First-principles data

Calculations on a Si/Si1−xGex (x = 0.1875) heterostructure, (001) orientation, at the in-plane lattice constant of Ge with HSE06 with spin–orbit coupling yield an electron barrier from Si into Si0.8125Ge0.1875 of 0.142 eV, a hole barrier from Si into Si0.8125Ge0.1875 of -0.0969 eV, a calculated band gap of Si of 0.469 eV and a calculated band gap of Si0.8125Ge0.1875 of 0.513 eV.